First-principles data

At the r2SCAN level, NaAcPd4 in No. 216 shows a cell volume of 469.4 Å³ and a number of formula units Z of 4.

According to rVV10, CH5NO2 in Pc (remark: doubtful: two programs disagree under rVV10) has a conventional cell volume of 157.6 Å³ and a number of atoms in the cell of 18.

At the r2SCAN+rVV10 level, Tl2CeCl6 in P21/c shows a conventional cell volume (18 atoms) of 535.3 Å³.

At the r2SCAN level, MgPd5Ag2 in No. 139 shows a unit cell volume (Z = 2) of 249.8 Å³.

At the r2SCAN level, CsRbNaP in No. 186 shows a cell volume (Z = 2) of 292.3 Å³ and a volume per atom of 36.54 Å³.

At the r2SCAN level, CoPd2Te2 in No. 150 shows a unit cell volume of 310.2 Å³ and a number of atoms in the cell of 15.

According to r2SCAN+D3(BJ)-ATM, Cs2NaLi3F6 in No. 5 has a unit-cell volume of 340.6 Å³, a number of formula units Z of 2 and a volume per atom of 14.19 Å³.

According to PET-OMAD-S (machine-learned potential), SrAu2ZrSe4 in No. 44 has a cell volume V (16 atoms) of 419.4 Å³.

According to BLYP, MoPt2-type VPt2 in Immm has a unit-cell volume of 92.88 Å³ and a number of atoms in the cell of 6.

At the r2SCAN level, Re2Co21B6 in Fm-3m shows a unit cell volume of 1118 Å³ and a number of atoms in the cell of 116.

At the r2SCAN+rVV10 level, LiBeAs in No. 129 shows a unit cell volume (Z = 2) of 85.80 Å³ and a volume per atom of 14.30 Å³.

According to r2SCAN, Ta2Ru5GaB2 in No. 127 has a unit cell volume of 254.4 Å³ and a number of formula units Z of 2.